1. cubic ordered Mg₂Sn₀.₇₅Si₀.₂₅ [Pm3̄m, no. 221]: r2SCAN incompressibility 49 GPa
2. monoclinic SnNa₂H₂F₈ [C2/m, no. 12]: HSE06 calculated minimum vertical gap between the valence and conduction bands 7.85 eV, calculated E_g^SOC 7.80 eV, calculated direct band gap with SOC 7.85 eV
3. orthorhombic ordered Ba₀.₅Sr₀.₅LaPt₄ [Immm, no. 71]: PET-MAD-S 1.6 (machine-learned potential) incompressibility 96 GPa
4. Ag2InAsS4 [P1]: r2SCAN position of the strongest Raman peak 289 1/cm, Raman peak area percent (strongest line) 19, absolute Raman scattering efficiency of the strongest line 11000 ×10⁻⁹ per cm per sr, total Raman scattering efficiency 57000 ×10⁻⁹ per cm per sr, average electronic contribution to the dielectric constant 9.54
5. antifluorite Sr₂Si: HSE06 calculated minimum vertical gap between the valence and conduction bands 0.77 eV, calculated E_g^SOC 0.74 eV
6. orthorhombic SnIrCa [Pnma, no. 62]: r2SCAN zz component of the Ca electric-field-gradient tensor in its principal axis system 1.47 ×10²¹ V/m², electric field gradient asymmetry η at the calcium nucleus 0.34, magnitude of the Ca quadrupole coupling constant 1.45 MHz, highest Ca NQR frequency 0.308 MHz, zz component of the Sn electric-field-gradient tensor in its principal axis system 10.3 ×10²¹ V/m², electric field gradient asymmetry η at the tin nucleus 0.62
7. orthorhombic GaCaGe [Imm2, no. 44]: r2SCAN Re ε_r at 633 nm wavelength 6.2, imaginary part of the dielectric function at 633 nm 14
8. trigonal ordered Cd₀.₇₅Zn₀.₂₅Se₀.₅Te₀.₅ [P3m1, no. 156]: GLLB-SC m_e* 0.09 m₀